{"compound": "rhombohedral Ti5Ga2C3", "space_group": "#166", "method": "r²SCAN", "reflectance (450 nm) [%]": 48, "reflectance (550 nm) [%]": 49, "reflectance (633 nm) [%]": 53, "reflectance (650 nm) [%]": 53}
{"compound": "orthorhombic Sc5Pt6In", "space_group": "#71", "method": "r²SCAN", "resistivity times mean free path along worst axis [×10⁻¹⁶ Ω m²]": 17.0}
{"compound": "rhombohedral Pb3CdSe2Te2", "space_group": "#166", "method": "GGA-PBEsol", "calculated smallest direct gap [eV]": 0.679}
{"compound": "tetragonal Ta4FeP", "space_group": "#124", "system": "+2.4% biaxial strain in the (001) plane", "method": "GGA-PBEsol", "volume [Å³ per atom]": 16}
{"compound": "Hf2Ta2Al3", "space_group": "P6/mmm", "method": "r²SCAN", "bulk modulus [GPa]": 151}
{"compound": "tetragonal SrC2", "method": "r²SCAN", "mean electron mass [electron masses]": 0.48}
{"compound": "orthorhombic ZnGaON", "space_group": "#29", "method": "r²SCAN", "electrons per atom (filled shells, Zn 3d)": 9.9, "band centre from the valence band top (filled shells, Zn 3d) [eV]": -5.04, "electrons per atom (filled shells, Ga 4s)": 0.7, "band centre from the valence band top (filled shells, Ga 4s) [eV]": -6.93, "electrons per atom (filled shells, Ga 4p)": 0.9, "band centre from the valence band top (filled shells, Ga 4p) [eV]": -3.60}
{"compound": "monoclinic Sc4BiSbTe2", "space_group": "#10", "method": "r2SCAN+rVV10", "electrons per atom (filled shells, Sb 5s)": 1.6, "band centre from the Fermi level (filled shells, Sb 5s) [eV]": -10.13, "electrons per atom (filled shells, Sb 5p)": 4.0, "band centre from the Fermi level (filled shells, Sb 5p) [eV]": -3.21, "electrons per atom (filled shells, Te 5s)": 1.7, "band centre from the Fermi level (filled shells, Te 5s) [eV]": -12.77}
{"compound": "cubic FeIr3", "space_group": "#221", "system": "+2.25% uniaxial strain along [110], other dimensions held", "method": "r²SCAN", "net moment [μB per atom]": 0.0}
{"compound": "monoclinic HfTa3N6", "space_group": "#11", "method": "r²SCAN", "mean Bader basin volume (Hf) [Å³]": 10.3, "mean Bader basin volume (Ta) [Å³]": 9.8, "mean Bader basin volume (N) [Å³]": 11.5}
{"compound": "tetragonal Zr3Pd4Bi2Sb2", "space_group": "#121", "method": "HSE", "calculated band gap [eV]": 0.6}
{"compound": "alpha-eucryptite (LiAlSiO4)", "space_group": "R3", "method": "r²SCAN", "static permittivity": 5, "measured": "LiAlSiO4 (β-eucryptite): static permittivity = 5.5 (ceramic, 99% dense, sintered with 3% Li2O-GeO2 glass)"}
{"compound": "trigonal Ca3SrNb2O9", "space_group": "#164", "method": "GGA-PBEsol", "remark": "doubtful", "hole mass (harmonic mean over directions) [m_e]": 1.844}
{"compound": "a-Si40N40O20 (at.%)", "system": "point defect Re_Si, mean over sites", "method": "HSE", "remark": "this method missed its lab check in oxides; a learned potential made the glass; only 3 of 6 sites gave a value; often inside a band", "vertical level above valence band (charge +1 to +2) [eV]": -0.50, "vertical level below conduction band (charge +1 to +2) [eV]": 5.33}
{"compound": "monoclinic Ba2CN2Cl2", "space_group": "#12", "method": "PET-OMAD-S (machine-learned potential)", "lowest optical phonon at the zone centre (negative if imaginary) [cm⁻¹]": 62.69, "mean lattice thermal conductivity at 300 K [W/(m K)]": 2.855, "mean lattice thermal conductivity at 300 K with a single isotope of each element [W/(m K)]": 2.868}
{"compound": "SiO2", "space_group": "I-43m", "method": "r²SCAN", "energy above hull [meV/atom]": 16, "cohesive energy [eV/atom]": 6.46, "density [g/cm³]": 1.77, "measured": "SiO2 (hexagonal): density = 2650 kg/m³ (298 K); SiO2 (phase not stated): cohesive energy = 433 kcal/mol"}